Simulation summary

Calculations on Co<sub>3</sub>Pt<sub>5</sub> intermetallic (space group P4/mmm) with r2SCAN meta-GGA yield a net moment of 8.03 μB/formula unit.

With HSE06+D3, we obtain for gold ruthenium fluoride (AuRuF<sub>7</sub>) (space group P2<sub>1</sub>/m) a net moment of 0.00 μB/formula unit.

With r2SCAN meta-GGA, we obtain for magnesium tin fluoride (MgSnF<sub>6</sub>) (space group R-3) a net moment of 0.00 μB/formula unit.

Calculations on TiTaFePt (space group F-43m) with DFT-LDA (remark: another spin order may be lower) yield a net moment of 1.06 μB/formula unit.

With r2SCAN+U+rVV10, we obtain for Rb2AgFeCl6 (space group R-3m) a net moment of 0.00 μB/formula unit.

Calculations on trirutile CoSb<sub>2</sub>O<sub>6</sub> with PBE+U (remark: other calculations of this phase find no net moment) yield a net moment of 3.00 μB/formula unit.

With DFT-LDA, we obtain for FePtPdNi intermetallic (space group P2/m) (remark: another spin order may be lower) a net moment of 4.34 μB/formula unit.

Calculations on L21 Ni<sub>2</sub>MnGa with LAK yield a net moment of 5.57 μB/formula unit.